Computed values

HISS predicts that trigonal Ga2Ir4Cu3 in #164 has a unit cell volume (9 atoms) of 117.8 Å³. Stillinger-Weber (force field) predicts that CdHg2Zn2Te5 in Imm2 has a unit cell volume (20 atoms) of 630.3 Å³.